Computed values

Within MEAM (force field), the Ti-Co compound TiCo (Pm-3m, cubic) is found to have a volume of 12 Å³/atom.

Within r2SCAN, the Zr-Zn compound Zr13Zn2 (P-1, triclinic) is found to have a nearest neighbours (Zr–Zn) of 2.76 Å and a nearest neighbours (Zr–Zr) of 2.87 Å.

Within r2SCAN+rVV10, In4AsP3 (P-43m) is found to have a formation energy of -0.4 eV/atom.

Within HSE06, a film with its surfaces parallel to the (11-20) planes of scandium palladium silicide ScPdSi (thickness ≈ 11 Å, indices referred to the ordered cell, Ag substituted for the outermost Pd) is found to have a density of states within about 0.2 eV of the Fermi level of 0.362 states/eV per atom.